Computed values

Within DFT-r2SCAN, intermetallic Hf3In2Ga (space group Cmmm) is found to have a net magnetic moment of 0.00 μB per formula unit. Ta2CS2 (space group R3m) was studied in DFT-PBE, where its net magnetic moment equals 0.00 μB per formula unit. CrRhP (space group P-62m) was studied in DFT-r2SCAN, where its net magnetic moment equals 0.00 μB per formula unit. intermetallic TiW (space group P4/mmm) was studied in revPBE (remark: doubtful), where its net magnetic moment equals 0.43 μB per formula unit. Within DFT-r2SCAN, Sc3Sb2Se (space group Immm) is found to have a net magnetic moment of 0.00 μB per formula unit. Within DFT-r2SCAN, intermetallic LaCoIr2Al4 (space group R-3m) is found to have a net magnetic moment of 0.00 μB per formula unit. Ti5Ga3S (titanium gallium sulfide) (space group P63/mcm) was studied in DFT-r2SCAN, where its net magnetic moment equals 0.00 μB per formula unit. Within r2SCAN+rVV10, ZnBr3Cl (space group P21/m) is found to have a net magnetic moment of 0.00 μB per formula unit. Within DFT-r2SCAN, Na2Cu2PuS4 (sodium copper plutonium sulfide) (space group C2/m) is found to have a net magnetic moment of 0.00 μB per formula unit. intermetallic Mn3Co2Ni (space group P4/mmm) was studied in DFT-PBE (remark: another spin order may be lower), where its net magnetic moment equals 12.85 μB per formula unit. Cu2BeSiTe4 (space group I-42m) was studied in r2SCAN+rVV10, where its net magnetic moment equals 0.00 μB per formula unit. Within DFT (LDA), intermetallic MnFe2In (space group Fm-3m) (remark: another spin order may be lower) is found to have a net magnetic moment of 2.09 μB per formula unit.